DFT results

With vdW-DF2, we obtain for tetragonal Sr4GeSe5 (space group No. 79) a conventional cell volume of 641.5 Å³ and a number of atoms in the cell of 20.